Os$_{2}$As$_{2}$TeSe [P2$_{1}$], (10$\bar{1}$) slab / r2SCAN+rVV10 / surface energy γ: 1.51 J m⁻²
C3F4 [Pbcn] / r2SCAN+rVV10 / electron DOS effective mass: 0.68 m₀ / N$_{C}$ (300 K): 1.4e+19 cm⁻³ / E$_{CB2}$ − E$_{CB1}$: 1.12 eV / effective hole mass: 5.4 m₀ / m*$_{DOS}$,h: 9.6 m₀ / effective density of states at the valence band edge at room temperature: 7.4e+20 cm⁻³
Be$_{4}$Sn$_{4}$P$_{6}$BiSb [P1] / LAK (remark: doubtful: it includes the strain energy of another functional's geometry) / ΔH$_{f}$: -0.11 eV atom⁻¹
Hf$_{3}$NbO$_{8}$ [Cmmm], -1% uniaxial strain parallel to [001] / HSE (remark: doubtful: a missing or small moment may come from starting with too little spin, or none) / computed band gap: 0.00 eV
CuInSeS [R3m] / r²SCAN / real permittivity ε′ at 633 nm: 6.0 / ε$_{2}$ at 633 nm: 4.0
Zn$_{2}$FeScO$_{5}$ [Pm] / r2SCAN+U / volumetric mass density: 4.97 g/cm³ / signed distance to the hull of all other phases (positive above): 16 meV/atom
rhombohedral As$_{2}$Te$_{3}$, p-type carriers / HSE06 + SOC / Seebeck coefficient S at T = 900 K and doping concentration 1e+18 cm⁻³: -62 μV/K / Seebeck coefficient S at T = 900 K and doping concentration 1e+19 cm⁻³: 110 μV/K / Seebeck coefficient S at T = 900 K and doping concentration 1e+20 cm⁻³: 252 μV/K / Seebeck coefficient S at T = 900 K and doping concentration 1e+21 cm⁻³: 122 μV/K
MgSnTe$_{2}$ [P3m1] / r2SCAN+rVV10 / conduction-band effective mass: 0.39 m₀
CaIrSi [P4/nmm] / r²SCAN / nearest-neighbour bond length d(Ir–Si): 2.42 Å / nearest-neighbour bond length d(Ca–Si): 3.08 Å
hexagonal GaS(0001)/InSe(0001) [P$\bar{6}$m2] interface / r2SCAN+rVV10 / interfacial work of separation: 0.208 J m⁻² / shortest film–substrate distance: 3.61 Å / interfacial dipole energy: -0.0494 eV
K2Zn(H2P2O7)2·2H2O [P-1], interstitial H, in the growth that favours it most / r2SCAN with HSE06 band edges / E$_{form}$ (E$_{F}$ at midgap): 1.34 eV
Sc3As2S [P-3m1] / r²SCAN / computed band gap: 0.00 eV